Simulation summary

At the r2SCAN+rVV10 level, AgGaGe2As4 (I-4, no. 82) shows a net magnetic moment of 0.00 μB/formula unit.
At the PBEsol level, UAsSe (I4/mmm, no. 139) (remark: another spin order may be lower) shows a net magnetic moment of 2.11 μB/formula unit.
According to r2SCAN, CrAlSi (P3_212, no. 153) has a net magnetic moment of 1.00 μB/formula unit.
At the HSE06 level, Tl2NiMn2O6 (R-3) (remark: the magnetic order is undecided) shows a net magnetic moment of 4.00 μB/formula unit.